{"formula": "Ag6AuZn5", "sg": "Immm", "xc": "DFT-r2SCAN", "calculated electronic band gap Eg with SOC included [eV]": 0.00}